Computed values

Crystal & Functional & Remark & Result \\
\hline
crystalline Au$_3$Cu/amorphous ZrO$_2$, with 4.5 interfacial O atoms per nm² & r2SCAN with HSE06 band edges & a learned potential made the glass; doubtful & Φ$_{Bp}$ 1.851 eV \\
largely disordered Zr$_3$Pt/amorphous ZrO$_2$, with 2 interfacial O atoms per nm² & r2SCAN with HSE06 band edges & a learned potential made the glass; doubtful & Φ$_{Bp}$ 4.258 eV \\
crystalline W3Ir on amorphous Al2O3 with 7 O/nm² between them & r2SCAN with HSE06 band edges & a learned potential made the glass; doubtful & Φ$_{Bp}$ 3.516 eV \\
crystalline Ru3Al on amorphous HfSiO4 with 2 O/nm² between them & r2SCAN with HSE06 band edges & a learned potential made the glass; doubtful & Φ$_{Bp}$ 4.027 eV \\
interface between amorphous Sm$_{0.6}$Al$_{0.4}$O$_{1.5}$ and 4H-SiC & r2SCAN with hybrid band edges & a learned potential made the glass; 4f levels left out & VBO (barrier for holes from 4H-SiC into Sm$_{0.6}$Al$_{0.4}$O$_{1.5}$) 2.334 eV \\
Ta$_3$Ba/amorphous HfO$_2$ & r2SCAN with HSE06 band edges & a learned potential made the glass; doubtful & Φ$_{Bp}$ 4.66 eV \\
monolayer BiOBr on Pb(110) & r2SCAN+rVV10 with HSE06 band edges & this method failed a lab check: a barrier's change between two contacts, against spectra & Φ$_{Bp}$ 3.542 eV \\
interface between amorphous Ta$_2$Zr$_2$O$_9$ and GaN & r2SCAN with hybrid band edges & a learned potential made the glass & VBO (barrier for holes from GaN into Ta$_2$Zr$_2$O$_9$) 1.02 eV \\
crystalline W$_3$TiN$_4$/amorphous Al$_2$O$_3$ & r2SCAN with HSE06 band edges & a learned potential made the glass; doubtful & Φ$_{Bp}$ 3.038 eV \\
ReTa/amorphous ZrO$_2$ & r2SCAN with HSE06 band edges & a learned potential made the glass; doubtful & Φ$_{Bp}$ 3.94 eV \\
interface between amorphous Ga$_{0.9}$Sc$_{0.1}$O$_{0.91}$N$_{0.39}$ and 4H-SiC & r2SCAN with hybrid band edges & a learned potential made the glass & VBO (barrier for holes from 4H-SiC into Ga$_{0.9}$Sc$_{0.1}$O$_{0.91}$N$_{0.39}$) 1.534 eV \\
CoNb/amorphous Al$_2$O$_3$ & r2SCAN with HSE06 band edges & a learned potential made the glass; doubtful & Φ$_{Bp}$ 4.48 eV \\
largely disordered Ba$_3$Zr/amorphous ZrO$_2$, with 2 interfacial O atoms per nm² & r2SCAN with HSE06 band edges & a learned potential made the glass; doubtful & Φ$_{Bp}$ 4.387 eV \\
largely disordered CaOs on amorphous HfO2 & r2SCAN with HSE06 band edges & a learned potential made the glass; doubtful & Φ$_{Bp}$ 4.664 eV \\
TaS$_2$/1L-BiOCl & r2SCAN+rVV10 with HSE06 band edges & this method failed a lab check: a barrier's change between two contacts, against spectra & Φ$_{Bp}$ 2.155 eV \\
Pnma IrSi (101)/Pnma BiF$_3$ (010) contact & r2SCAN+rVV10 with HSE06 band edges & this method failed a lab check: a barrier's change between two metals on one substrate & Φ$_{Bp}$ 4.41 eV \\